tetragonal ScTi2AuN [P4/mmm]; r2SCAN; partial DOS of Sc 3d states at EF per eV and Sc atom: 0.22; partial DOS of Ti 3d states at EF per eV and Ti atom: 0.54; partial DOS of Au 5d states at EF per eV and Au atom: 0.059; partial DOS of N 2p states at EF per eV and N atom: 0.024
tetragonal Ti2WRu [P4/mmm]; r2SCAN; partial DOS of Ti 3d states at EF per eV and Ti atom: 0.60; partial DOS of W 5d states at EF per eV and W atom: 0.82; partial DOS of Ru 4d states at EF per eV and Ru atom: 0.28
triclinic Mn4Pd7Pt [P-1]; r2SCAN; partial DOS of Mn 3d states at EF per eV and Mn atom: 0.17; partial DOS of Pd 4d states at EF per eV and Pd atom: 0.31; partial DOS of Pt 5d states at EF per eV and Pt atom: 0.45
cubic ZrNi4Au [F-43m]; r2SCAN; partial DOS of Zr 4d states at EF per eV and Zr atom: 0.21; partial DOS of Ni 3d states at EF per eV and Ni atom: 0.55; partial DOS of Au 5d states at EF per eV and Au atom: 0.041
orthorhombic Fe6Pd5Au [Immm]; r2SCAN; partial DOS of Fe 3d states at EF per eV and Fe atom: 0.73; partial DOS of Pd 4d states at EF per eV and Pd atom: 0.20; partial DOS of Au 5d states at EF per eV and Au atom: 0.11
tetragonal La2MgHf [P4/mmm]; r2SCAN; partial DOS of La 5d states at EF per eV and La atom: 0.99; partial DOS of La 4f states at EF per eV and La atom: 0.12; partial DOS of Hf 5d states at EF per eV and Hf atom: 0.99
MoNi6Zn [P4/mmm]; r2SCAN; partial DOS of Mo 4d states at EF per eV and Mo atom: 0.61; partial DOS of Ni 3d states at EF per eV and Ni atom: 0.19; partial DOS of Zn 3d states at EF per eV and Zn atom: 0.002
orthorhombic CaMn2C2 [Fddd]; r2SCAN; partial DOS of Ca 3d states at EF per eV and Ca atom: 0.17; partial DOS of Mn 3d states at EF per eV and Mn atom: 0.89; partial DOS of C 2p states at EF per eV and C atom: 0.15